DFT (r2SCAN) gives TiTa5 (Cmmm) a calculated band gap with SOC of 0.00 eV.

hybrid DFT (HSE06) gives La3Bi2Sb (Immm) a calculated band gap with SOC of 0.00 eV.

hybrid DFT (HSE06) predicts that Y3CTe2 (C2/c) has a calculated band gap with SOC of 0.00 eV.

hybrid DFT (HSE06) gives a random mixed crystal of InP0.756As0.244 (F-43m) a calculated band gap with SOC of 1.11 eV and a calculated bandgap bowing coefficient b of 0.11 eV.

hybrid DFT (HSE06) predicts that a random mixed crystal of AgGa0.9In0.1O2 (R-3m) has a calculated band gap with SOC of 1.95 eV and a calculated bandgap bowing coefficient b of 0.25 eV.

hybrid DFT (HSE06) predicts that Ca3In2Bi4 (Pnnm) has a calculated band gap with SOC of 0.00 eV.

HSE06+D3 predicts that IrRe7Te8Se8Cl32 (P1) has a calculated band gap with SOC of 1.89 eV, a calculated density of 4.77 g/cc and an energy relative to competing phases of 37 meV/atom.

hybrid DFT (HSE06) gives NH4AuBr3 (Pmc2_1) a calculated band gap with SOC of 0.00 eV.

hybrid DFT (HSE06) predicts that ZrPTe (P4/nmm) has a calculated band gap with SOC of 0.00 eV.

r²SCAN+rVV10 predicts that MnZr4Te8 (C2/m) has a calculated band gap with SOC of 0.00 eV.

DFT (r2SCAN) predicts that Ba2Pt4GeAs3 (P-4m2) has a calculated band gap with SOC of 0.00 eV.

DFT (r2SCAN) predicts that TaVNiIr (Pmmm) has a calculated band gap with SOC of 0.00 eV.

DFT (r2SCAN) gives V5WSi2 (P-4m2) a calculated band gap with SOC of 0.00 eV.

DFT (r2SCAN) predicts that Sr2Pt3Al5 (Ibam) has a calculated band gap with SOC of 0.00 eV.

DFT (r2SCAN) gives MgPd6Pt5 (Cmmm) a calculated band gap with SOC of 0.00 eV.

hybrid DFT (HSE06) predicts that LaRh5SnP2 (P4/mmm) has a calculated band gap with SOC of 0.00 eV.

DFT (r2SCAN) predicts that MgAu5Te (P4/mmm) has a calculated band gap with SOC of 0.00 eV.

DFT (r2SCAN) gives Y3IrPt2Zn3 (P-62m) a calculated band gap with SOC of 0.00 eV.

hybrid DFT (HSE06) predicts that La4SnTe2S (Imma) has a calculated band gap with SOC of 0.00 eV.

hybrid DFT (HSE06) gives Pd4BiP (P2_1/m) a calculated band gap with SOC of 0.00 eV.

DFT (r2SCAN) predicts that Sr2IrPd3As4 (P-4m2) has a calculated band gap with SOC of 0.00 eV.

DFT (r2SCAN) gives LiMg4PdAu2 (R-3m) a calculated band gap with SOC of 0.00 eV.

DFT (r2SCAN) predicts that Pd8Sn2Se (C2/m) has a calculated band gap with SOC of 0.00 eV.

hybrid DFT (HSE06) predicts that Cs4K3LiBr8 (R-3m) has a calculated band gap with SOC of 5.18 eV.